In2O3 glass, Y_In, mean over sites
functional: HSE06 hybrid DFT
remark: this method missed its lab check; a learned potential made the glass; only 3 of 6 sites gave a value
E_vert(+1→0) referenced to the valence band maximum: 2.08 eV
energy separation from the vertical +1 → 0 level up to the conduction band edge: 0.08 eV

Sc5O7 [C2/m], spin-orbit: if heavy
functional: isotropic Eliashberg theory in r2SCAN
Tc (iso. Eliashberg, r2SCAN, incl. any SOC correction): 0.0 K

ordered Zr0.5Ti1.5Ge [I4mm]
functional: DFT (PBEsol)
mean atomic volume: 17 Å³/atom

EuPdP [P63/mmc]
functional: r2SCAN meta-GGA
EF-referenced center of mass of the occupied P 3p partial DOS: -2.99 eV